First-principles data

r²SCAN gives La3Sc2Ga4 (C2/m) an E above hull of 77 meV/atom, a cohesive energy of 4.04 eV/atom, a D(E_F) of 0.69 per eV per atom, a γ_band of 14.58 mJ/(mol K²) and a density of 5.56 g/cm³.

r²SCAN gives Au2RhIn (I-4m2) an E above hull of 75 meV/atom, a cohesive energy of 3.85 eV/atom, a D(E_F) of 0.30 per eV per atom, a γ_band of 2.84 mJ/(mol K²), a density of 14.89 g/cm³ and a ΔE_f with SOC of -0.192 eV/atom.

r²SCAN predicts that Np2AsON (P3m1) has an E above hull of 0.0 meV/atom, a cohesive energy of 5.97 eV/atom, a D(E_F) of 0.17 per eV per atom, a γ_band of 2.05 mJ/(mol K²), a density of 10.95 g/cm³ and a ΔE_f with SOC of -2.137 eV/atom.

r2SCAN+rVV10 predicts that BaSiAs3 (P1) has an E above hull of 101 meV/atom, a cohesive energy of 3.82 eV/atom, a D(E_F) of 0.18 per eV per atom, a γ_band of 2.15 mJ/(mol K²) and a density of 4.72 g/cm³.

r²SCAN gives ScCu4P2 (P4_2/mnm) an E above hull of 8 meV/atom, a cohesive energy of 4.31 eV/atom, a D(E_F) of 0.24 per eV per atom, a γ_band of 4.06 mJ/(mol K²) and a density of 6.47 g/cm³.

r²SCAN gives V5Ru (Cmmm) an E above hull of 1 meV/atom, a cohesive energy of 5.20 eV/atom, a D(E_F) of 0.92 per eV per atom, a γ_band of 13.02 mJ/(mol K²) and a density of 7.49 g/cm³.

r2SCAN+rVV10 gives NbSe2 (niobium diselenide) (P6_3mc) an E above hull of 0.0 meV/atom, a cohesive energy of 5.07 eV/atom, a D(E_F) of 0.34 per eV per atom, a γ_band of 2.43 mJ/(mol K²) and a density of 6.20 g/cm³. Measurements on NbSe2 (2H, P63/mmc) find a Sommerfeld coefficient of 18.51 mJ/(mol K²). Measurements on NbSe2 (4H) find a density of 6.46 g/cm³.

r²SCAN gives Sr2Mg3GaSn4 (P-4m2) an E above hull of 71 meV/atom, a cohesive energy of 2.88 eV/atom, a D(E_F) of 0.21 per eV per atom, a γ_band of 4.9 mJ/(mol K²), a density of 4.76 g/cm³ and a ΔE_f with SOC of -0.417 eV/atom.

r2SCAN+rVV10 gives C18H12AuS12 (P-1) an E above hull of 200 meV/atom, a cohesive energy of 4.72 eV/atom, a D(E_F) of 0.15 per eV per atom, a γ_band of 14.6 mJ/(mol K²), a density of 2.48 g/cm³ and a ΔE_f with SOC of 0.105 eV/atom.

r²SCAN predicts that LaCu5Ag (Pnma) has an E above hull of 0.0 meV/atom, a cohesive energy of 3.90 eV/atom, a D(E_F) of 0.44 per eV per atom, a γ_band of 7.28 mJ/(mol K²) and a density of 8.55 g/cm³.

r2SCAN+rVV10 predicts that C10H8BrS8 (C2/c) has an E above hull of 196 meV/atom, a cohesive energy of 4.42 eV/atom, a D(E_F) of 0.06 per eV per atom, a γ_band of 4.0 mJ/(mol K²) and a density of 2.06 g/cm³.

r2SCAN+rVV10 predicts that MgBi (C2/m) has an E above hull of 108 meV/atom, a cohesive energy of 2.33 eV/atom, a D(E_F) of 0.29 per eV per atom, a γ_band of 1.38 mJ/(mol K²), a density of 7.20 g/cm³ and a ΔE_f with SOC of -0.143 eV/atom.

r²SCAN gives TiRh4In3 (I4/mmm) an E above hull of 1 meV/atom, a cohesive energy of 4.85 eV/atom, a D(E_F) of 0.47 per eV per atom, a γ_band of 8.80 mJ/(mol K²) and a density of 10.44 g/cm³.

r²SCAN predicts that Sr5Ca (Amm2) has an E above hull of 0.0 meV/atom, a cohesive energy of 1.87 eV/atom, a D(E_F) of 0.48 per eV per atom, a γ_band of 6.84 mJ/(mol K²) and a density of 2.45 g/cm³.

r²SCAN predicts that Ga5Al2 (C2/c) has an E above hull of 112 meV/atom, a cohesive energy of 2.94 eV/atom, a D(E_F) of 0.35 per eV per atom, a γ_band of 5.74 mJ/(mol K²) and a density of 5.34 g/cm³.

r²SCAN predicts that Sr2Ag6InGa (C2/m) has an E above hull of 103 meV/atom, a cohesive energy of 2.79 eV/atom, a D(E_F) of 0.31 per eV per atom, a γ_band of 7.3 mJ/(mol K²) and a density of 6.77 g/cm³.